La3GeC (Pm-3m), (310) surface by r2SCAN+rVV10 -> surface energy γ 0.97 J/m2
tetragonal Ti$_5$NbTe$_2$ (P$\bar{4}$m2, No. 115), (201) face by r2SCAN+rVV10 -> surface energy γ 1.73 J/m2
triclinic Ag$_2$CdSiSe$_3$S (P1, No. 1), (010) face by r2SCAN meta-GGA -> surface energy γ 0.33 J/m2
tetragonal Ca$_2$InGaN$_2$ (P4mm, No. 99), (110) face, terminated by Ca$_2$InGaN$_2$ over Ca$_2$InGaN$_2$ by r2SCAN meta-GGA -> surface energy γ 0.57 J/m2
cubic Gd$_3$GaO (Pm$\bar{3}$m, No. 221), (211) face by r2SCAN meta-GGA -> surface energy γ 1.14 J/m2
orthorhombic Cu$_2$SiTe$_3$ (Cmc2$_1$, No. 36), (110) face by r2SCAN meta-GGA -> surface energy γ 0.32 J/m2
hexagonal ThPtSi (P$\bar{6}$m2, No. 187), (11$\bar{2}$1) face by r2SCAN meta-GGA -> surface energy γ 1.56 J/m2
tetragonal Rb$_2$AlF$_5$ (P4/mmm, No. 123), (111) face by r2SCAN meta-GGA -> surface energy γ 0.34 J/m2
orthorhombic Ca$_2$LaNdO$_4$ (Imma, No. 74), (103) face by r2SCAN meta-GGA -> surface energy γ 0.98 J/m2
tetragonal BaCu$_2$Zn$_9$ (I4$_1$/amd, No. 141), (112) face by r2SCAN meta-GGA -> surface energy γ 1.08 J/m2
tetragonal Mg$_4$In$_2$N (I4$_1$/amd, No. 141), (101) face, terminated by In over Mg, In and Mg by r2SCAN meta-GGA -> surface energy γ 0.95 J/m2
monoclinic Na$_2$AlNbO$_5$ (Cc, No. 9), (110) face by r2SCAN meta-GGA -> surface energy γ 1.09 J/m2